formula & space group & functional & remark & result \\
\hline
Pb5CdSe6 & C2/m & hybrid DFT (HSE06) & - & unit cell volume (24 atoms) 679.8 Å³ \\
CePt4In & F-43m & DFT (r2SCAN) & - & volume of the conventional unit cell 442.8 Å³; number of atoms in the cell 24; volume per atom 18.45 Å³ \\
CsLiCdS2 & P3m1 & DFT (r2SCAN) & - & unit-cell volume 131.4 Å³; number of atoms in the cell 5 \\
C8H8I4 & P21/c & PET-OMAD-S+D3(BJ) (machine-learned potential) & - & conventional cell volume (40 atoms) 547.9 Å³; volume per atom 13.70 Å³ \\
Pd6In2B & P-3m1 & DFT (r2SCAN) & - & cell volume V (Z = 1) 136.4 Å³; volume per atom 15.16 Å³ \\
Ca4CdO5 & I4/m & DFT (r2SCAN) & - & unit cell volume (Z = 2) 271.8 Å³ \\
Rb2Li2CaZnSe4 & C222 & PBEsol+D3(BJ) & - & unit cell volume 500.7 Å³; number of atoms in the cell 20 \\
Au4Sn & I-42m & vdW-DF3-opt1 & - & cell volume 214.6 Å³; number of atoms in the cell 10 \\
Al6PAs5 & P-4m2 & GFN1-xTB (tight binding) & - & unit cell volume 259.2 Å³; number of atoms in the cell 12 \\
Cs4OAt2 & I4/mmm & r²SCAN+rVV10 & - & unit cell volume 656.7 Å³; number of atoms in the cell 14 \\
InGaAl2Se6 & R3 & DFT-PBE & - & volume of the conventional unit cell (hexagonal axes) 682.8 Å³; number of formula units Z 3; volume per atom 22.76 Å³ \\
AuCu2Al & P21/m & DFT-PBEsol & - & unit cell volume 109.0 Å³; number of atoms in the cell 8 \\
B2 ScAg & - & DFT (r2SCAN) & - & volume of the unit cell 39.84 Å³; number of formula units Z 1; volume per atom 19.92 Å³ \\
LaInSeS2 & Pnma & r²SCAN+rVV10 & - & unit cell volume (20 atoms) 489.4 Å³ \\
Sr2ZrTiO6 & Fm-3m & MACE-MPA-0 (machine-learned potential) & - & unit-cell volume 538.4 Å³; number of formula units Z 4 \\
silver gallium sulfide (AgGaS2) & Amm2 & DFT-PBEsol & - & unit cell volume (32 atoms) 691.8 Å³ \\
Cs2PtHg & P-3m1 & DFT-PBE & - & cell volume V 171.0 Å³; number of formula units Z 1; volume per atom 42.74 Å³ \\
GeAs2Se4 & R-3m & HSE06+D3 & - & volume of the unit cell (hexagonal axes) 452.6 Å³; number of formula units Z 3 \\
CdHg2SeTe2 & P3m1 & DFT (r2SCAN) & - & conventional cell volume (6 atoms) 200.5 Å³ \\
rock-salt magnesium sulfide & Fm-3m & DFT (LDA) & - & volume of the unit cell (8 atoms) 137.6 Å³ \\
KAc5Se8 & I-4 & r²SCAN+rVV10 & - & cell volume 827.7 Å³; number of atoms in the cell 28 \\
NiAu & R-3m & hybrid DFT (HSE06) & doubtful & unit cell volume (hexagonal axes) 90.35 Å³; number of formula units Z 3 \\
CsLiBr2 & P4/nmm & DFT (r2SCAN) & - & volume of the unit cell 268.7 Å³; number of atoms in the cell 8 \\
SiSn & P63mc & PET-MAD-S 1.6 (machine-learned potential) & - & cell volume 109.6 Å³; number of atoms in the cell 4 \\